Formula	Theory	Volume of the unit cell [Å³]	Number of formula units Z
wurtzite ZnSe	DFT-PBE	94.06	2